Simulation summary

LuNi2O5 in Pbam, no. 55 by r2SCAN+U -> formation enthalpy -1.85 eV per atom
Er2S5Ti in C2/c, no. 15 by r2SCAN+rVV10 -> formation enthalpy -2.03 eV per atom
Ni12Sc2Si7 in P-3, no. 147 by DFT-r2SCAN -> formation enthalpy -0.65 eV per atom
BaIrOS in P2_1/m, no. 11 by LAK (remark: doubtful: it includes the strain energy of another functional's geometry) -> formation enthalpy -1.52 eV per atom
gallium orthotantalate in Pnc2, no. 30 by DFT-r2SCAN -> formation enthalpy -2.66 eV per atom
Ag2Sn3Pb in Pn-3m by DFT (LDA) (remark: doubtful: it includes the strain energy of another functional's geometry) -> formation enthalpy 0.07 eV per atom
CdPb3S4 in Pmmm, no. 47 by SevenNet-l3i5 (machine-learned potential) -> formation enthalpy -0.52 eV per atom
YHf3Ru4 in R-3m by DFT-r2SCAN -> formation enthalpy -0.72 eV per atom
Tl2Cu(CO3)2 in P21/c by r2SCAN+U -> formation enthalpy -1.30 eV per atom
LaHP2O7·3H2O in Aea2, no. 41 by r2SCAN+rVV10 -> formation enthalpy -1.97 eV per atom
PdTe4Y5 in I4/m, no. 87 by r2SCAN+rVV10 -> formation enthalpy -1.41 eV per atom
Bi4GeTe7 in P-3m1, no. 164 by optB86b-vdW -> formation enthalpy -0.20 eV per atom [measured: formation enthalpy -191 kJ/mol]